Calculated properties

Formula	Symmetry	System	Functional	Remark	Result
CaF8Mg2Zn	No. 65	free carriers (electrons)	HSE06 + spin-orbit coupling	-	Seebeck coefficient (1e+18 cm⁻³ doping, 900 K) -559 μV/K; Seebeck coefficient (1e+19 cm⁻³ doping, 900 K) -362 μV/K; Seebeck coefficient (1e+20 cm⁻³ doping, 900 K) -176 μV/K
BaPd2Sn2	No. 129	-	HISS+SOC	-	average DOS within approximately ±0.2 eV of the Fermi level 0.459 states/eV per atom
BFeNO	No. 26	-	DFT (r2SCAN)	-	shear modulus 136 GPa; Young's modulus E 342 GPa; ν 0.26; ρ_calc 4.99 g/cm³; bulk modulus B 235 GPa; universal elastic anisotropy index 0.51
C18H14N4	P-1	-	r2SCAN+rVV10	-	E above hull 281 meV/atom; crystal binding energy relative to isolated atoms 5.19 eV atom⁻¹; ρ_calc 1.47 g/cm³
AtCa2KO6	No. 146	-	r2SCAN shifted to the HSE06 gap	-	photon energy at which the direct absorption coefficient reaches 1 μm⁻¹ 3.27 eV; computed absorption edge offset above Eg 0.37 eV; photon energy at which the direct absorption coefficient reaches 10 μm⁻¹ 3.42 eV; absorption coefficient at 589 nm from direct transitions 0.00 per μm; theoretical maximum power conversion efficiency of a 0.5 μm thick solar cell from direct absorption 2.3 %
R-3m RbErS2(0001) on Ibam Ba2ZnBi2(110)	-	-	r2SCAN+rVV10	-	work of separation (WoS) 0.642 J m⁻²; shortest nearest-neighbour distance across the interface 3.12 angstrom; potential step due to the interface dipole -2.70 eV
FePt14Ta	No. 123	neutral vacant platinum site (Va_Pt) (site 3 of 5), 32-atom cell	DFT (r2SCAN)	-	average nearest-neighbor outward relaxation at the defect site -0.037 angstrom; maximum change in position of a host atom 0.070 angstrom
P2Pd7Y	No. 139	-	DFT (r2SCAN)	-	E_form -0.69 eV atom⁻¹
Ga4Ir3Pt	No. 123	(110) surface plane, 8.2 Å film	hybrid DFT (HSE06)	doubtful: it includes the strain energy of another functional's geometry	γ_surf 1.67 J m⁻²
AgZn10Zr	No. 47	-	DFT (r2SCAN)	-	4d-projected local density of states at the Fermi level per eV per zirconium atom 1.13; 4d-projected local density of states at the Fermi level per eV per silver atom 0.022; 3d-projected local density of states at the Fermi level per eV per zinc atom 0.006
Co3ScSi2	No. 191	-	DFT (r2SCAN)	-	absorption cross section per unit volume of a small sphere in water from 400 to 700 nm 18 μm²/μm³; absorption cross section per unit volume of a small sphere in water from 700 to 1350 nm 5.1 μm²/μm³
C26H20CoN10S2	No. 12	-	r2SCAN+rVV10	-	maximum phonon frequency 3275 cm-1; centroid of the phonon DOS 1071 cm-1; ΘD from the first moment of the phonon DOS 2055 K; widest phononic band gap 1052 cm-1; vibrational zero-point energy 199.2 meV/atom; specific heat at constant volume at 298 K 0.951 J g⁻¹ K⁻¹
strontium manganite (SrMnO3)	No. 221	-	r2SCAN+U and HSE06	-	wavenumber of the most intense infrared band 191 cm-1; IR intensity of the most intense mode 6784 km/mol; sum of IR intensities 12494 km/mol; highest LO frequency of the IR-active modes 795 cm-1
MoNb3Ru2	No. 123	-	DFT (r2SCAN)	without LO-TO splitting	highest-frequency Γ mode without LO–TO splitting 251 cm-1
Au2BaP4	No. 70	substitutional carbon on the phosphorus site (C_P), in the growth that favours it most	r2SCAN with HSE06 band edges	-	defect formation energy at the valence band maximum (q = +1) 1.91 eV; defect formation energy at the valence band maximum (q = 0) 2.08 eV; defect formation energy at the valence band maximum (q = -1) 2.66 eV
Ir2La2Ni	No. 71	-	hybrid DFT (HSE06)	-	bulk modulus B 119 GPa
beta-TiCl3	P63/mcm	-	r2SCAN+U+rVV10	-	computed band gap Eg 1.62 eV
CuLaScSi2	No. 119	-	DFT (r2SCAN)	-	E_form -0.65 eV atom⁻¹
AsCa2Rh3	No. 166	-	DFT (r2SCAN)	-	average volume per atom 17.5 Å³/atom
GaIr3Ti2	No. 123	-	DFT-PBEsol	-	average DOS within approximately ±0.2 eV of the Fermi level 1.040 states/eV per atom
Ag3Ca2In5	No. 36	-	DFT (r2SCAN)	-	electronic DOS at the Fermi energy 0.36 per eV per atom
amorphous Si–Te–Se (47 at.% Si, 27 at.% Te and 26 at.% Se)	-	-	r2SCAN+rVV10	a learned potential made the glass	density d 3.73 g/cm³
Bi2S2Te	No. 160	-	r2SCAN and r2SCAN+rVV10	signs depend on the cell's orientation	Pockels tensor component r33 -8.78 pm/V; Pockels tensor component r51 -4.45 pm/V; Pockels tensor component r22 -1.39 pm/V; Pockels tensor component r13 -0.97 pm/V
Ac2N3V	No. 15	-	DFT (r2SCAN)	-	N 2p orbital occupancy per atom 3.9; band center ε_2p − EF of occupied N states -3.99 eV